Computed values

Within r2SCAN, monoclinic K2BiHgO4 (C2, monoclinic) is found to have a volume of 17.9 Å³ per atom.
cubic RuRhIn2 (Fm-3m, cubic) was studied in r2SCAN+rVV10, where its shear modulus equals 90.4 GPa and its Young's modulus equals 233 GPa.
The vanadium self-interstitial in scheelite lutetium vanadate was studied in r2SCAN with HSE06 band edges, where its transition level above valence band (+2/+1) equals 2.70 eV, its transition level below conduction band (+2/+1) equals 1.48 eV, its transition level above valence band (+1/0) equals 3.10 eV, its transition level below conduction band (+1/0) equals 1.07 eV, its transition level above valence band (0/-1) equals 3.67 eV and its transition level below conduction band (0/-1) equals 0.51 eV.
triclinic C7H7N3O2S (P-1, triclinic) was studied in r2SCAN+rVV10, where its mean electron effective mass equals 4.90 electron masses.
cubic magnesium fluorotitanate (MgTiF6) (Fm-3m, cubic) was studied in PBE0, where its formation energy equals -3.68 eV per atom.
Within r2SCAN, Fe2Co3Ni4 (C2/m) is found to have a states at the Fermi level per eV per atom of its element (Fe 3d) of 0.30, a states at the Fermi level per eV per atom of its element (Co 3d) of 0.64 and a states at the Fermi level per eV per atom of its element (Ni 3d) of 0.53.
Within r2SCAN, a random alloy of AgIn0.233Al0.767O2 (R-3m) is found to have a mean nearest neighbour distances (In–O) of 2.14 Å and a mean nearest neighbour distances (Al–O) of 1.93 Å.
Within r2SCAN, cubic Ba2LuCmO6 (Fm-3m, cubic) is found to have an electrons per atom (filled shells, Cm 6d) of 1.5, a band centre from the Fermi level (filled shells, Cm 6d) of -3.57 eV, an electrons per atom (filled shells, Cm 5f) of 6.8, a band centre from the Fermi level (filled shells, Cm 5f) of -2.40 eV, an electrons per atom (filled shells, O 2p) of 4.9 and a band centre from the Fermi level (filled shells, O 2p) of -2.72 eV.
monoclinic La2Pt6Ge (C2/m, monoclinic) was studied in r2SCAN, where its volume equals 19.1 Å³ per atom.
Within r2SCAN with HSE06 band edges, a V_Zn center in trigonal MgZnO2 (P3m1, trigonal) (under the most favorable growth conditions for the defect) (remark: further charges may be stable) is found to have a formation energy with Fermi level in mid gap of 3.63 eV.
triclinic C9H16Cl2NO8Pr (P-1, triclinic) was studied in r2SCAN+rVV10, where its bulk over shear modulus equals 2.48, its longitudinal sound speed equals 4.01 km/s, its transverse sound speed equals 2.05 km/s, its mean sound speed equals 2.30 km/s, its Debye temperature equals 317 K and its minimum lattice thermal conductivity equals 0.97 W/(m K).
Y3Lu3Al2N (Fmm2) was studied in r2SCAN, where its elastic Debye temperature equals 303.9 K.
rhombohedral Sr3Gd4O9 (R3, rhombohedral) was studied in r2SCAN, where its hole mass (in the ab plane) equals 6.5 m_e and its hole mass (along c) equals 2.7 m_e.
Electrons in β-HfNBr (R-3m) was studied in HSE06 + spin-orbit coupling, where its Seebeck coefficient at 600 K (doping 1e+18 per cm³) equals -648 μV/K, its Seebeck coefficient at 600 K (doping 1e+19 per cm³) equals -450 μV/K, its Seebeck coefficient at 600 K (doping 1e+20 per cm³) equals -252 μV/K and its Seebeck coefficient at 600 K (doping 1e+21 per cm³) equals -68 μV/K.
monoclinic Ag2Au3S3 (C2, monoclinic) was studied in r2SCAN+rVV10, where its volume equals 21.9 Å³ per atom.
Within r2SCAN+rVV10, TlCeCoS3 (P21/m) is found to have a net magnetic moment of 0.00 μB per atom.